Simulation summary

hexalithium uranate [R-3m, rhombohedral], electrons in the conduction band; HSE06 with spin–orbit coupling (remark: The electrons are so heavy that they may hop rather than move in bands, which the calculation assumes); absolute Seebeck coefficient S(T = 300 K) at doping level N = 1e+18 cm⁻³: -805 uV/K; absolute Seebeck coefficient S(T = 300 K) at doping level N = 1e+19 cm⁻³: -606 uV/K; absolute Seebeck coefficient S(T = 300 K) at doping level N = 1e+20 cm⁻³: -408 uV/K; absolute Seebeck coefficient S(T = 300 K) at doping level N = 1e+21 cm⁻³: -204 uV/K
C6H6CaCl2N2O [Pc, monoclinic], electrons in the conduction band; HSE06 with spin–orbit coupling; absolute Seebeck coefficient S(T = 300 K) at doping level N = 1e+18 cm⁻³: -622 uV/K; absolute Seebeck coefficient S(T = 300 K) at doping level N = 1e+19 cm⁻³: -424 uV/K; absolute Seebeck coefficient S(T = 300 K) at doping level N = 1e+20 cm⁻³: -229 uV/K; absolute Seebeck coefficient S(T = 300 K) at doping level N = 1e+21 cm⁻³: -50 uV/K